DFT results

crystal; symmetry; method; bulk-to-shear modulus ratio; longitudinal sound velocity [km s⁻¹]; shear-wave speed cs [km s⁻¹]; Debye-averaged speed of sound [km s⁻¹]; Debye characteristic temperature [K]; κL,min [W/mK]
wülfingite (zinc dihydroxide); -; r2SCAN; 2.67; 4.65; 2.33; 2.61; 355; 1.1
Pr3SbO7; No. 63; r2SCAN; 1.81; 5.95; 3.35; 3.73; 453; 1.2